Computed values

1. beta-MoB2 in R-3m, (10-14) surface: DFT-r2SCAN r2SCAN-calculated adsorption energy E_ads for H₂O -0.65 eV, r2SCAN-calculated adsorption energy E_ads for NH₃ -0.99 eV, r2SCAN adsorption energy difference (H₂O minus NH₃) 0.345 eV